compound & symmetry & functional & result \\
\hline
Cd2SeTe & P3m1, no. 156 & rSCAN & volume of the unit cell 127.3 Å³; number of formula units Z 1; volume per atom 31.84 Å³ \\
Sc4CN3 & Pm-3m, no. 221 & r2SCAN & volume of the unit cell (8 atoms) 93.68 Å³ \\
LuScO2 & R-3m, no. 166 & SevenNet-l3i5 (machine-learned potential) & volume of the unit cell (hexagonal axes) 193.6 Å³; number of formula units Z 3; volume per atom 16.13 Å³ \\
ordered Ge0.375Si0.625 & R3m, no. 160 & LDA & volume of the unit cell (hexagonal axes) 487.8 Å³; number of atoms in the cell 24 \\
InAu2Bi & Amm2, no. 38 & BEEF-vdW & volume of the unit cell 198.0 Å³; number of formula units Z 2 \\
InMnVBr6 & P312, no. 149 & r2SCAN & volume of the unit cell (Z = 1) 260.0 Å³ \\
Cr4Sb3AsO16 & Fmmm, no. 69 & r2SCAN+U & volume of the unit cell 1006 Å³; number of atoms in the cell 96 \\
LuCrPoO6 & P-31c, no. 163 & r2SCAN & volume of the unit cell (Z = 2) 225.0 Å³ \\
AlSbSiS & P3m1, no. 156 & optB86b-vdW & volume of the unit cell 102.1 Å³; number of atoms in the cell 4; volume per atom 25.53 Å³ \\
Ni4SnAs10 & R3m & PBE & volume of the unit cell (hexagonal axes, 45 atoms) 922.5 Å³; volume per atom 20.50 Å³ \\
C3H5NSe2 & P-1 & LDA & volume of the unit cell 255.2 Å³; number of atoms in the cell 22 \\
Zr4Au3In & P4/mmm & optB88-vdW & volume of the unit cell (Z = 1) 161.5 Å³; volume per atom 20.19 Å³ \\
InBAl2As4 & Pm, no. 6 & LDA & volume of the unit cell (8 atoms) 168.3 Å³ \\
Fe2Ni9Pb & P4/mmm, no. 123 & r2SCAN+rVV10 & volume of the unit cell (Z = 1) 139.0 Å³ \\
Cs3Na2SnP3 & Cmce, no. 64 & r2SCAN+rVV10 & volume of the unit cell 2231 Å³; number of atoms in the cell 72 \\
Hf3Ti4 & P6_3/m, no. 176 & r2SCAN & volume of the unit cell (14 atoms) 272.7 Å³; volume per atom 19.48 Å³ \\
alpha-CdIn2Se4 & - & r2SCAN+rVV10 & volume of the unit cell 200.1 Å³; number of formula units Z 1 \\
cubic diamond (C) & - & LDA & volume of the unit cell 44.28 Å³; number of atoms in the cell 8; volume per atom 5.534 Å³ \\
YSbO4 & P2_1/c, no. 14 & r2SCAN & volume of the unit cell (24 atoms) 299.8 Å³; volume per atom 12.49 Å³ \\
Co2V2O7 & P21/c & r2SCAN+U & volume of the unit cell (44 atoms) 515.2 Å³ \\
BaGa2MoS6 & Pc & r2SCAN & volume of the unit cell (Z = 8) 2031 Å³ \\
CaBPF10 & P-62m, no. 189 & PBEsol & volume of the unit cell (Z = 3) 477.5 Å³; volume per atom 12.24 Å³ \\
AuCuSn8 & C222 & MACE-MPA-0 (machine-learned potential) & volume of the unit cell (Z = 2) 508.5 Å³; volume per atom 25.43 Å³ \\
SrHfO3 & P4/mbm, no. 127 & r2SCAN & volume of the unit cell (10 atoms) 136.2 Å³ \\